First-principles data

## Y4SeO2 (space group R-3m), +1% biaxial strain in the (11-20) plane
PET-OMat-S (machine-learned potential) results
elastic strain energy: 2.013 meV atom⁻¹
⟨σ_∥⟩ (tension positive): 1.558 GPa

## FrHg3Cl7 (space group C2/m)
r2SCAN+rVV10 results
enthalpy of formation: -1.11 eV per atom

## GeOsTi (space group Ima2, orthorhombic)
r2SCAN+DMFT at 600 K with a fixed double counting results
proportion of states on the magnetic ions at the poorer edge of the DMFT band gap, defined as 0 if the gap is absent or set by a broad band: 0.00 %

## melt-quenched amorphous In2O3, C(O)
HSE06 hybrid DFT results
remark: this method missed its lab check; a learned potential made the glass; only 3 of 6 sites gave a value
site-to-site standard deviation of the vertical transition level (0 → +1) relative to the valence band maximum: 0.24 eV
site-to-site standard deviation of the vertical transition level (-1 → 0) relative to the valence band maximum: 0.15 eV

## MgNi10P3 (space group Fm-3m, cubic)
r2SCAN meta-GGA results
enthalpy of formation: -0.41 eV per atom

## IrNb15S32 (space group P1, triclinic)
r2SCAN+rVV10 results
net magnetic moment μ: 0.00 μB per atom

## Ga2S2Se2Sr (space group Cccm, orthorhombic), absolute temperature 600 K
r2SCAN+rVV10 results
lattice thermal conductivity: 1.6 W/(m K)
isotopically pure lattice thermal conductivity: 1.6 W/(m K)
lattice thermal conductivity at a grain size of 100 nm: 1.2 W/(m K)
lattice thermal diffusivity α_L: 0.97 mm²/s
isochoric heat capacity Cv: 1.62 MJ/(m³ K)
mode-heat-capacity-weighted average anharmonic linewidth as a percentage of frequency: 4.0

## BaO8P2Pa (space group C2/c, monoclinic)
r2SCAN meta-GGA results
net magnetic moment μ: 0.00 μB per atom

## pyrargyrite Ag3S3Sb
HSE06 with spin–orbit coupling results
intrinsic Seebeck coefficient along the a axis at 900 K: 159 μV/K
Seebeck coefficient S_c of the undoped material at 900 K: -451 μV/K

## Ba2CuO7Si2 (space group P-421m, tetragonal), Bi(Si), site fraction 1/8
HSE06 hybrid DFT results
ΔE_sub: 8.36 eV

## amorphous Co50Ta50
r2SCAN meta-GGA results
remark: a learned potential made the glass; this method failed its lab check
lattice thermal conductivity at room temperature: 0.52 W/(m K)

## HfSc5 (space group Amm2, orthorhombic)
r2SCAN meta-GGA results
C44: 35.8 GPa
C55: 38.0 GPa
C66: 38.9 GPa

## antifluorite Mg2Ge (space group Fm-3m), (111) surface, ending in Mg over Ge, from the bulk band edges
HSE06 hybrid DFT results
surface electron affinity χ: 2.81 eV

## HMo4N2(0001) (space group P-3m1, trigonal)
r2SCAN meta-GGA results
surface energy: 2.57 J m-2

## Co3O16P4Ti (space group Pm, monoclinic)
r2SCAN+U results
C11: 131 GPa
C12: 9.5 GPa
C13: 51.3 GPa
C22: 154 GPa
C23: 8.8 GPa
C33: 154 GPa

## AlF9K3Na2 (space group P-3m1, trigonal)
r2SCAN meta-GGA results
spin polarisation of the current: -100 %